| crystal | space group | functional | remark | result |
|---|---|---|---|---|
| Ba3P3O10Br | P212121 | r2SCAN shifted to the HSE06 gap | - | onset of direct absorption at 1 per μm 6.92 eV; theoretical onset above band gap 0.18 eV; onset of direct absorption at 10 per μm 7.55 eV; direct absorption at 589 nm 0.00 per μm; efficiency of an ideal solar cell 0.5 μm thick by direct absorption 0.0 % |
| rhombohedral ordered Rb0.5Li0.5BCl4 | R-3 | r2SCAN shifted to the HSE06 gap | - | onset of direct absorption at 1 per μm 7.68 eV; theoretical onset above band gap 0.03 eV; onset of direct absorption at 10 per μm 7.96 eV; direct absorption at 589 nm 0.00 per μm; efficiency of an ideal solar cell 0.5 μm thick by direct absorption 0.0 % |
| triclinic sodium metaphosphate (NaPO3) | P-1 | r2SCAN shifted to the HSE06 gap | - | onset of direct absorption at 1 per μm 7.96 eV; theoretical onset above band gap 0.76 eV; onset of direct absorption at 10 per μm 9.03 eV; direct absorption at 589 nm 0.00 per μm; efficiency of an ideal solar cell 0.5 μm thick by direct absorption 0.0 % |
| hexagonal Na8GeO6 | P63cm | r2SCAN shifted to the HSE06 gap | - | onset of direct absorption at 1 per μm 3.30 eV; theoretical onset above band gap 0.16 eV; onset of direct absorption at 10 per μm 5.16 eV; direct absorption at 589 nm 0.00 per μm; efficiency of an ideal solar cell 0.5 μm thick by direct absorption 2.1 % |
| orthorhombic NH4Li2Be2F7 | Pnma | r2SCAN shifted to the HSE06 gap | - | onset of direct absorption at 1 per μm 9.81 eV; theoretical onset above band gap 0.20 eV; onset of direct absorption at 10 per μm 10.36 eV; direct absorption at 589 nm 0.00 per μm; efficiency of an ideal solar cell 0.5 μm thick by direct absorption 0.0 % |
| monoclinic PbGe2Br6 | C2/m | r2SCAN+rVV10 shifted to the HSE06 gap | - | onset of direct absorption at 1 per μm 3.25 eV; theoretical onset above band gap 0.26 eV; onset of direct absorption at 10 per μm 3.84 eV; direct absorption at 589 nm 0.00 per μm; efficiency of an ideal solar cell 0.5 μm thick by direct absorption 2.7 % |
| Tl4YCl7 | C2/m | r2SCAN+rVV10 shifted to the HSE06 gap | - | onset of direct absorption at 1 per μm 4.27 eV; theoretical onset above band gap 0.38 eV; onset of direct absorption at 10 per μm 4.42 eV; direct absorption at 589 nm 0.00 per μm; efficiency of an ideal solar cell 0.5 μm thick by direct absorption 0.0 % |
| trigonal calcium hexafluoroplatinate (CaPtF6) | P-31c | r2SCAN shifted to the HSE06 gap | - | onset of direct absorption at 1 per μm 5.10 eV; theoretical onset above band gap 0.24 eV; onset of direct absorption at 10 per μm 7.36 eV; direct absorption at 589 nm 0.00 per μm; efficiency of an ideal solar cell 0.5 μm thick by direct absorption 0.0 % |
| tetragonal CuCs2F4 | I4/mmm | r2SCAN shifted to the HSE06 gap | - | onset of direct absorption at 1 per μm 7.25 eV; theoretical onset above band gap 2.12 eV; onset of direct absorption at 10 per μm 7.41 eV; direct absorption at 589 nm 0.00 per μm; efficiency of an ideal solar cell 0.5 μm thick by direct absorption 0.0 % |
| CsYCo2Br8 | C2/m | r2SCAN+U+rVV10 shifted to the HSE06 gap | - | onset of direct absorption at 1 per μm 3.81 eV; theoretical onset above band gap 0.05 eV; onset of direct absorption at 10 per μm 4.33 eV; direct absorption at 589 nm 0.00 per μm; efficiency of an ideal solar cell 0.5 μm thick by direct absorption 0.1 % |
| monoclinic Zn2MgBr6 | C2/c | r2SCAN+rVV10 shifted to the HSE06 gap | - | onset of direct absorption at 1 per μm 4.39 eV; theoretical onset above band gap 0.11 eV; onset of direct absorption at 10 per μm 5.43 eV; direct absorption at 589 nm 0.00 per μm; efficiency of an ideal solar cell 0.5 μm thick by direct absorption 0.0 % |
| orthorhombic AlNiF5 | Immm | r2SCAN+U shifted to the HSE06 gap | - | onset of direct absorption at 1 per μm 6.89 eV; theoretical onset above band gap 0.95 eV; direct absorption at 589 nm 0.00 per μm; efficiency of an ideal solar cell 0.5 μm thick by direct absorption 0.0 % |
| orthorhombic TaGaBi2O7 | Imma | r2SCAN shifted to the HSE06 gap+SOC | - | onset of direct absorption at 1 per μm 3.16 eV; theoretical onset above band gap 0.42 eV; onset of direct absorption at 10 per μm 3.68 eV; direct absorption at 589 nm 0.00 per μm; efficiency of an ideal solar cell 0.5 μm thick by direct absorption 3.1 % |
| Tl2ThU3O12 | R-3m | r2SCAN shifted to the HSE06 gap | - | onset of direct absorption at 1 per μm 4.10 eV; theoretical onset above band gap 0.36 eV; onset of direct absorption at 10 per μm 4.42 eV; direct absorption at 589 nm 0.00 per μm; efficiency of an ideal solar cell 0.5 μm thick by direct absorption 0.0 % |
| orthorhombic Rb2AsF5 | Cmcm | r2SCAN shifted to the HSE06 gap | - | onset of direct absorption at 1 per μm 6.74 eV; theoretical onset above band gap 0.11 eV; onset of direct absorption at 10 per μm 6.82 eV; direct absorption at 589 nm 0.00 per μm; efficiency of an ideal solar cell 0.5 μm thick by direct absorption 0.0 % |
| monoclinic NH4Co(HCO2)Cl2 | C2/c | r2SCAN+U+rVV10 shifted to the HSE06 gap | - | onset of direct absorption at 1 per μm 4.57 eV; theoretical onset above band gap 0.09 eV; onset of direct absorption at 10 per μm 5.53 eV; direct absorption at 589 nm 0.00 per μm; efficiency of an ideal solar cell 0.5 μm thick by direct absorption 0.0 % |
| RbBiGeO4 | P21/m | r2SCAN shifted to the HSE06 gap+SOC | - | onset of direct absorption at 1 per μm 4.17 eV; theoretical onset above band gap 0.00 eV; onset of direct absorption at 10 per μm 4.46 eV; direct absorption at 589 nm 0.00 per μm; efficiency of an ideal solar cell 0.5 μm thick by direct absorption 0.0 % |
| tetragonal silicon carbide (SiC) | P42/mnm | r2SCAN shifted to the HSE06 gap | - | onset of direct absorption at 1 per μm 4.79 eV; theoretical onset above band gap 1.83 eV; onset of direct absorption at 10 per μm 5.76 eV; direct absorption at 589 nm 0.00 per μm; efficiency of an ideal solar cell 0.5 μm thick by direct absorption 0.0 % |
| hexagonal ordered Cs0.5Rb0.5YSe2 | P-6m2 | r2SCAN+rVV10 shifted to the HSE06 gap | - | onset of direct absorption at 1 per μm 3.55 eV; theoretical onset above band gap 0.80 eV; onset of direct absorption at 10 per μm 3.63 eV; direct absorption at 589 nm 0.00 per μm; efficiency of an ideal solar cell 0.5 μm thick by direct absorption 0.8 % |
| triclinic C12H17PS | P1 | r2SCAN+rVV10 shifted to the HSE06 gap | - | onset of direct absorption at 1 per μm 4.45 eV; theoretical onset above band gap 0.04 eV; onset of direct absorption at 10 per μm 5.47 eV; direct absorption at 589 nm 0.00 per μm; efficiency of an ideal solar cell 0.5 μm thick by direct absorption 0.0 % |
| monoclinic Ag3SbCl2F6 | C2/m | r2SCAN shifted to the HSE06 gap | - | onset of direct absorption at 1 per μm 3.77 eV; theoretical onset above band gap 0.81 eV; onset of direct absorption at 10 per μm 4.48 eV; direct absorption at 589 nm 0.00 per μm; efficiency of an ideal solar cell 0.5 μm thick by direct absorption 0.9 % |
| monoclinic C7H14AgF3O3S4Si | P21 | r2SCAN+rVV10 shifted to the HSE06 gap | - | onset of direct absorption at 1 per μm 4.71 eV; theoretical onset above band gap 0.00 eV; onset of direct absorption at 10 per μm 5.26 eV; direct absorption at 589 nm 0.00 per μm; efficiency of an ideal solar cell 0.5 μm thick by direct absorption 0.0 % |
| CsTlZnCl4 | P21/m | r2SCAN+rVV10 shifted to the HSE06 gap | - | onset of direct absorption at 1 per μm 4.85 eV; theoretical onset above band gap 0.05 eV; onset of direct absorption at 10 per μm 5.66 eV; direct absorption at 589 nm 0.00 per μm; efficiency of an ideal solar cell 0.5 μm thick by direct absorption 0.0 % |
| rhombohedral ErKS2 | R-3m | r2SCAN+rVV10 shifted to the HSE06 gap | 4f levels left out | onset of direct absorption at 1 per μm 4.09 eV; theoretical onset above band gap 0.83 eV; onset of direct absorption at 10 per μm 4.15 eV; direct absorption at 589 nm 0.00 per μm; efficiency of an ideal solar cell 0.5 μm thick by direct absorption 0.0 % |
| C6H6ClN | P21/c | r2SCAN+rVV10 shifted to the HSE06 gap | - | onset of direct absorption at 1 per μm 5.23 eV; theoretical onset above band gap 0.05 eV; onset of direct absorption at 10 per μm 5.56 eV; direct absorption at 589 nm 0.00 per μm; efficiency of an ideal solar cell 0.5 μm thick by direct absorption 0.0 % |
| γ-lead orthovanadate | - | r2SCAN shifted to the HSE06 gap | - | onset of direct absorption at 1 per μm 4.37 eV; theoretical onset above band gap 0.07 eV; onset of direct absorption at 10 per μm 4.46 eV; direct absorption at 589 nm 0.00 per μm; efficiency of an ideal solar cell 0.5 μm thick by direct absorption 0.0 % |
| CsPbScI6 | P312 | r2SCAN shifted to the HSE06 gap+SOC | - | onset of direct absorption at 1 per μm 3.14 eV; theoretical onset above band gap 0.02 eV; onset of direct absorption at 10 per μm 3.16 eV; direct absorption at 589 nm 0.00 per μm; efficiency of an ideal solar cell 0.5 μm thick by direct absorption 3.2 % |
| monoclinic CoK2I4 | P21/m | r2SCAN+U+rVV10 shifted to the HSE06 gap | - | onset of direct absorption at 1 per μm 3.50 eV; theoretical onset above band gap 0.13 eV; onset of direct absorption at 10 per μm 3.76 eV; direct absorption at 589 nm 0.00 per μm; efficiency of an ideal solar cell 0.5 μm thick by direct absorption 1.3 % |
| triclinic Li4MnFe3B4O12 | P1 | r2SCAN+U shifted to the HSE06 gap | - | onset of direct absorption at 1 per μm 3.83 eV; theoretical onset above band gap 0.22 eV; onset of direct absorption at 10 per μm 6.18 eV; direct absorption at 589 nm 0.00 per μm; efficiency of an ideal solar cell 0.5 μm thick by direct absorption 0.2 % |
| trigonal PdCaSeO6 | P312 | r2SCAN shifted to the HSE06 gap | - | onset of direct absorption at 1 per μm 3.62 eV; theoretical onset above band gap 0.18 eV; onset of direct absorption at 10 per μm 3.77 eV; direct absorption at 589 nm 0.00 per μm; efficiency of an ideal solar cell 0.5 μm thick by direct absorption 0.9 % |
| monoclinic sodium tetratitanate (Na2Ti4O9) | C2/m | r2SCAN shifted to the HSE06 gap | - | onset of direct absorption at 1 per μm 4.82 eV; theoretical onset above band gap 0.03 eV; onset of direct absorption at 10 per μm 5.09 eV; direct absorption at 589 nm 0.00 per μm; efficiency of an ideal solar cell 0.5 μm thick by direct absorption 0.0 % |
| rhombohedral AlRb2CsF6 | R-3m | r2SCAN shifted to the HSE06 gap | - | onset of direct absorption at 1 per μm 8.07 eV; theoretical onset above band gap 0.42 eV; onset of direct absorption at 10 per μm 9.60 eV; direct absorption at 589 nm 0.00 per μm; efficiency of an ideal solar cell 0.5 μm thick by direct absorption 0.0 % |